First-principles data

crystal  space group  system  functional  remark  result
rhombohedral Ga<sub>2</sub>AsSb  R-3m, no. 166  -  PET-OMAD-S (machine-learned potential)  -  minimum optical phonon frequency ω<sub>min</sub> at the Γ point (imaginary modes negative) 69.36 cm-1
CaMgGeO4  Pnma  neutral Ge vacancy, Ge-rich  r2SCAN  -  ΔE<sub>f</sub> 9.52 eV
tetragonal Mg<sub>6</sub>AgZn  I4/mmm, no. 139  -  PET-OMat-S (machine-learned potential)  -  minimum optical phonon frequency ω<sub>min</sub> at the Γ point (imaginary modes negative) 57.80 cm-1
rhombohedral Rb<sub>2</sub>IBr  R-3m, no. 166  -  HSE06  -  calculated E<sub>g</sub> (direct) 4.88 eV; calculated SOC-corrected band gap 4.55 eV; calculated direct band gap with SOC 4.55 eV
trigonal SrCu<sub>2</sub>GeS<sub>4</sub> (10-10)  P3<sub>2</sub>21, no. 154  half a layer of S termination above S and Cu, from the bulk band edges  HSE06  -  E<sub>vac</sub> − E<sub>VBM</sub> 5.63 eV
film of cubic TiN(100) on orthorhombic YCuS<sub>2</sub>(100)  -  -  r2SCAN+rVV10  this method failed a lab check: work of separation  W<sub>sep</sub> 0.685 J m⁻²
monoclinic Eu<sub>2</sub>InNbO<sub>6</sub>  P2<sub>1</sub>/c, no. 14  -  r2SCAN  -  absolute value of eQV_zz/h at the indium nucleus 23.0 MHz; highest NQR transition frequency for In 3.50 MHz; V<sub>zz</sub>(Nb) -1.99 ×10²¹ V/m²; η of the EFG at Nb 0.48; absolute value of eQV_zz/h at the niobium nucleus 15.4 MHz; highest NQR transition frequency for Nb 2.52 MHz
tetragonal HfNb<sub>3</sub>  P4/mmm, no. 123  -  r2SCAN+SOC  -  electronic density of states near the Fermi level (within about 0.2 eV) 1.612 states/eV per atom; ⟨v<sub>F</sub>⟩ 4.318 10⁵ m/s
tetragonal LiLaBi<sub>2</sub>  P4/nmm, no. 129  -  HSE06  -  calculated band gap E<sub>g</sub> 0.00 eV
CsScW2O8  P-3m1  -  PBEsol  without LO-TO splitting  ω<sub>max</sub>(Γ) 1001 cm-1
Mg2Hg3Se5  I-4m2  on the lattice of Mg2Hg3S5  PBEsol  -  absorption edge at α = 10 μm⁻¹ 2.091 eV; reflectivity R(λ = 589 nm) 28.63 %; index of refraction at 589 nm 3.223; optical extinction coefficient at a wavelength of 589 nm 0.479; index of refraction at 193 nm 2.274; optical extinction coefficient at a wavelength of 193 nm 2.084
cubic RuBe<sub>4</sub>Si  F-43m, no. 216  temperature: 300  Boltzmann equation in PET-MAD, on a structure that the potential relaxed and DFT didn't  without scattering by electrons  lattice thermal conductivity along the b axis at room temperature from the Boltzmann transport equation with a machine-learning potential 19.57 W/m-K; MLIP-based BTE lattice thermal conductivity along c at room temperature 19.57 W/m-K
Ag(001) on Ni2Si(101) (Co2Si structure)  -  -  r2SCAN+rVV10  -  W<sub>sep</sub> 2.55 J m⁻²; effective work of adhesion min(W<sub>sep</sub>, 2γ_metal) 2.55 J m⁻²; contact angle (CA) 14 degrees; equilibrium interfacial distance d<sub>0</sub> 1.88 angstrom
SrAg2CuF6  P21/c  -  r2SCAN  -  effective density of states in the valence band at room temperature 7.5e+20 cm⁻³; separation of the two highest valence bands in the VBM spin channel 0.00 eV; absolute energy difference between the majority- and minority-spin VBMs 0.20 eV
BaIr2O6  P-31m  -  HSE06  -  volume 15.0 Å³/atom
tetragonal Ba<sub>5</sub>Hf<sub>4</sub>S<sub>13</sub>  I4/mmm, no. 139  -  r2SCAN+rVV10 and r2SCAN  -  mean longitudinal optical phonon energy 34 meV
HfTaB4  Immm  -  r2SCAN  -  total DOS at the Fermi energy calculated with SOC 0.22 per eV per atom; cohesive energy with SOC 7.26 eV per atom
K2ZrGe2O7  C2/c  -  r2SCAN  -  bulk elastic modulus 67 GPa
orthorhombic lead zirconium oxide  -  missing Zr atom  r2SCAN with HSE06 band edges  further charges may be stable; The perfect crystal gains by a distortion that a defect or a carrier set off in another calculation, so it is probably unstable at 0 K, and these numbers are for the undistorted form  ZPL (e⁻ capture at q = +4) 3.23 eV; mean phonon energy of the q → q − 1 electron-capture transition with q = +4 33 meV; full width at half maximum of the emission band at room temperature for electron capture at charge +4 0.69 eV
ZnO(000-1)–HfSn interface  -  -  r2SCAN  -  interface energy E<sub>int</sub> -2.97 J m⁻²
Cd3SiO5  P4/nmm  O vacancy, site 2c at 0.25 0.25 0.89  r2SCAN with HSE06 band edges  further charges may be stable  (+2/+1) level relative to the valence band maximum 1.93 eV; (+2/+1) level's depth below the conduction band minimum 0.59 eV; (+1/0) level relative to the valence band maximum 1.97 eV; donor ionization energy (+1/0) 0.54 eV
rhombohedral TaTiCN  R3m, no. 160  -  r2SCAN+rVV10  -  electronic density of states near the Fermi level (within about 0.2 eV) 0.323 states/eV per atom; ⟨v<sub>F</sub>⟩ 6.845 10⁵ m/s; intraband plasma frequency ω<sub>p</sub> (isotropic average) 6.858 eV; ħω_p,ab 7.551 eV; Drude plasma energy ħω_p along the c axis 5.202 eV; ρ<sub>0λ</sub> averaged over transport directions 8.329 10⁻¹⁶ Ω m²
TbZnSbO  P4/nmm  -  full matrix elements in PBEsol, on HSE06's bands  -  electron mobility calculated with full electron–phonon matrix elements 29 cm²/(V s)
trigonal LiCaYBr<sub>6</sub>  P-31c, no. 163  Mg on the Y site  r2SCAN+rVV10 with HSE06 band edges  further charges may be stable  full width at half maximum of the emission band at room temperature for electron capture at charge 0 0.64 eV
Y4TeSe3  P63/mmc  -  r2SCAN+rVV10  -  total DOS at the Fermi energy calculated with SOC 0.37 per eV per atom
tetragonal La<sub>2</sub>TiPd<sub>9</sub>  P4/mmm, no. 123  -  r2SCAN  -  calculated band gap E<sub>g</sub> 0.00 eV
CdSn<sub>0.75</sub>Si<sub>0.25</sub>As<sub>2</sub>  I-42d, no. 122  random-alloy phase  r2SCAN+rVV10  -  formation enthalpy -0.17 eV per atom
Pd3Sn  Fm-3m  on the lattice of Li3Sn  HSE06  -  electronic density of states near the Fermi level (within about 0.2 eV) 0.341 states/eV per atom; ⟨v<sub>F</sub>⟩ 10.46 10⁵ m/s
rhombohedral MgZn<sub>4</sub>S<sub>3</sub>Se<sub>2</sub>  R3m, no. 160  -  PBEsol  -  minimum optical phonon frequency ω<sub>min</sub> at the Γ point (imaginary modes negative) 38.35 cm-1; relative permittivity ε<sub>r</sub> (electronic contribution, averaged over directions) 6.111; long-wavelength index of refraction (isotropic average) 2.472; Δn (n<sub>e</sub> − n<sub>o</sub>) -0.038
trigonal BaPtV<sub>2</sub>O<sub>8</sub>  P-3, no. 147  at 600 K  r2SCAN  -  grain-interior phonon thermal conductivity parallel to a at 100 nm grain size 1.4 W/m-K; lattice thermal conductivity along the b axis within a single 100 nm grain 1.4 W/m-K; c-axis lattice thermal conductivity of a single 100 nm grain 1.1 W/m-K
tetragonal BaMgSbF  P4/nmm, no. 129  at 300 K  r2SCAN+rVV10  -  κ<sub>L</sub> 4.3 W/m-K; κ<sub>lat</sub> without phonon-isotope scattering 4.4 W/m-K; κ<sub>L</sub> at 100 nm grain size 3.0 W/m-K; lattice thermal diffusivity 2.8 mm²/s; isochoric heat capacity per unit volume 1.53 MJ/(m³ K); anharmonic linewidth/frequency (heat-capacity-weighted, %) 1.6
orthorhombic NaLi<sub>2</sub>Al<sub>3</sub>(N<sub>3</sub>)<sub>3</sub>N<sub>3</sub>  Pmn2<sub>1</sub>, no. 31  -  r2SCAN+rVV10  -  volume 10.9 Å³/atom